First-principles data

According to LDA, MgCo2O3 (space group Imm2) (remark: not the ground state) has a total spin moment of 6.0 μB/formula unit. According to HSEsol, BaSrI4 (space group P21/c) has a M_tot per f.u. of 0.00 μ_B. At the PBE level, Sc2HfCoB4 (space group C2/m) shows a total magnetic moment per formula unit of 0.00 μB. According to LDA, PbHgF4 (space group P21/m) has a total spin moment of 0.00 μB per formula unit.